According to r2SCAN meta-GGA, Zr3PbO (Cmcm) has a magnetic moment of 0.00 μB per formula unit.
According to r²SCAN+rVV10, ErInNi (P6̄2m) (remark: 4f moments left out) has a net magnetisation per formula unit of 0.00 μB.
According to r2SCAN meta-GGA, Sr2Y2S5 (P21/m) has a magnetic moment per formula unit of 0.00 μB.
According to mBEEF, AlCrMnMo (F4̄3m) (remark: doubtful; another spin order may be lower) has a total spin moment per formula unit of 2.02 μB.